Computed values

1. Na5NiSO2 [P4/mmm, No. 123]: MACE-MPA-0 (machine-learned potential) cell volume (9 atoms) 178.0 Å³
2. Ra-Ac-Pt compound RaAcPt2 [R-3m, No. 166]: r2SCAN meta-GGA cell volume V (hexagonal axes) 385.8 Å³, number of formula units Z 3
3. thallium chromium bromide (Tl5CrBr8) [Cmmm, No. 65]: r2SCAN+U+rVV10 volume of the conventional unit cell 1077 Å³, number of atoms in the cell 28, volume per atom 38.47 Å³
4. NaLaHfZrO6 [I-4, No. 82]: DFT (PBEsol) cell volume V 264.5 Å³, number of formula units Z 2, volume per atom 13.23 Å³
5. lithium yttrium lutetium sulfide (Li2YLuS4) [I-4m2, No. 119]: DFT (PBEsol) unit cell volume 309.4 Å³, number of formula units Z 2
6. VGeSi [Fdd2, No. 43]: PET-OMat-S (machine-learned potential) cell volume (24 atoms) 331.4 Å³
7. UHSeS [R3m, No. 160]: r2SCAN+rVV10 unit cell volume (hexagonal axes) 236.2 Å³, number of atoms in the cell 12
8. magnesium zinc silicide (MgZnSi) [P-62m, No. 189]: r2SCAN meta-GGA conventional cell volume (Z = 3) 149.2 Å³
9. hafnium titanium oxide (Hf3TiO8) [Cmmm, No. 65]: r2SCAN meta-GGA unit-cell volume 247.2 Å³, number of formula units Z 2, volume per atom 10.30 Å³
10. TiO2 [P3221]: rigid-ion Morse (force field) unit-cell volume 172.7 Å³, number of formula units Z 3
11. AgPb2TeO6 [R3, No. 146]: r2SCAN meta-GGA conventional cell volume (hexagonal axes, Z = 3) 443.1 Å³
12. GeTaCSn [P3m1, No. 156]: PET-MAD-S 1.6 (machine-learned potential) cell volume 151.0 Å³, number of atoms in the cell 8
13. CoB2O4F2 [Cm, No. 8]: r2SCAN+rVV10 cell volume V (Z = 2) 148.0 Å³
14. Bi3SbO2S4 [Cm, No. 8]: WC unit cell volume (20 atoms) 439.5 Å³
15. PtPdNi2Si4 [Pm]: DFT (PBE) cell volume V (Z = 1) 110.8 Å³, volume per atom 13.85 Å³
16. Ti6IrGe2 [P-62m]: r2SCAN meta-GGA unit cell volume 147.5 Å³, number of formula units Z 1
17. ordered In0.75Ga0.25As0.75Sb0.25 [R3m, No. 160]: r2SCAN meta-GGA unit cell volume (hexagonal axes) 686.4 Å³, number of atoms in the cell 24, volume per atom 28.60 Å³
18. thallium strontium zinc sulfide (Tl2SrZn2S4) [C2/m, No. 12]: DFT (PBEsol) unit-cell volume (18 atoms) 439.3 Å³, volume per atom 24.41 Å³
19. hafnium titanium carbide (HfTiC2) [Pmmn, No. 59]: PET-OMAD-S (machine-learned potential) cell volume 88.97 Å³, number of formula units Z 2, volume per atom 11.12 Å³
20. NbAl [P4/nmm]: DFT (PBEsol) unit-cell volume (4 atoms) 67.91 Å³
21. polar orthorhombic zirconia: r2SCAN meta-GGA unit cell volume (12 atoms) 136.7 Å³
22. elpasolite Cs2LiLaBr6 [Fm-3m]: BLYP unit cell volume (40 atoms) 1598 Å³, volume per atom 39.96 Å³
23. strontium zirconium tin oxide (Sr2ZrSnO6) [I4/m, No. 87]: r2SCAN meta-GGA unit cell volume 272.9 Å³, number of formula units Z 2
24. zirconium titanium niobium nitride (ZrTiNbN3) [Imm2, No. 44]: DFT (PBEsol) cell volume V 126.8 Å³, number of formula units Z 2